Simulation summary

| Crystal | Functional | Remark | n (λ = 633 nm) |
|---|---|---|---|
| amorphous Ga$_{0.74}$Zn$_{0.26}$O$_{1.37}$ | r²SCAN with HSE06's shift | a learned potential made the glass | 1.906 |
| amorphous In$_{0.86}$Zn$_{0.14}$O$_{1.43}$ | r²SCAN with HSE06's shift | a learned potential made the glass | 2.182 |
| amorphous B$_{0.64}$C$_{0.31}$N$_{0.05}$ (density 2.525 g/cm³) | r²SCAN with HSE06's shift | a learned potential made the glass; this method failed a lab check: refractive index | 3.225 |
| amorphous Si90H10 at 2.267 g/cm³ | r²SCAN with HSE06's shift | a learned potential made the glass; this method failed a lab check: refractive index | 4.088 |
| amorphous In35Zn27Sn26Hf12 oxide | r²SCAN with HSE06's shift | a learned potential made the glass | 2.087 |
| amorphous Sn$_{0.56}$Zn$_{0.26}$Ga$_{0.11}$In$_{0.07}$O$_{1.65}$ | r²SCAN with HSE06's shift | a learned potential made the glass | 2.063 |
| amorphous Ga72In15Sn13 oxide | r²SCAN with HSE06's shift | a learned potential made the glass | 1.967 |
| amorphous B59N41 at 3.486 g/cm³ | r²SCAN with HSE06's shift | a learned potential made the glass; this method failed a lab check: refractive index | 2.631 |